compound  symmetry  functional  layer electron affinity [eV]  layer thickness between outermost nuclei [Å]  layer spacing in the crystal [Å]  shortest contact between layers [Å]
yttrium bismuth gallium sulfide (Y2BiGaS6)  P21/m  r2SCAN+rVV10  3.61  11.31  10.19  3.18